formula & space group & method & total spin moment per formula unit [μB] \\
\hline
Chevrel-phase Mo6S8Y & R-3, rhombohedral & DFT-r2SCAN & 0.00 \\